Calculated properties

| formula | space group | method | result |
|---|---|---|---|
| orthorhombic lead fluoroberyllate | #62 | G0W0 with spin-orbit coupling | computed band gap 8.03 eV |
| Rb3TeSe | P-6 | r2SCAN+rVV10 shifted to the HSE06 gap | real part of the refractive index at 589 nm with the electric field perpendicular to c 2.01; c-axis refractive index at 589 nm 2.21 |